Formula & Case & Theory & Remark & Result \\
\hline
Al0.8B0.2O0.91N0.39/GaN & - & r2SCAN with hybrid band edges & a learned potential made the glass; this method failed a lab check: barrier for electrons & electron barrier height 2.65 eV \\
S substituting for Ge at the Al(001)/Ge(001) interface & incorporated dose: 1.55x10^14 at/cm2 & hybrid DFT (HSE06) & another sort of site lies lower; an idealized interface; the same calculation in r2SCAN failed its lab check & electron Schottky barrier height 0.30 eV; Schottky barrier height to p-type material, φ_Bp 0.45 eV \\
tetragonal HfSiS(001) on cubic HfO2(110), coincidence cell 2 & - & r2SCAN+rVV10 with HSE06 band edges & this method failed a lab check: a barrier's change between two metals on one substrate & Schottky barrier to the conduction band 3.82 eV; Schottky barrier to the valence band 1.61 eV \\
TaSe2/HfSe2 monolayer contact & - & r2SCAN+rVV10 with HSE06 band edges & this method failed a lab check: a barrier's change between two contacts, against spectra & Schottky barrier to the conduction band 0.781 eV; Schottky barrier to the valence band 0.355 eV \\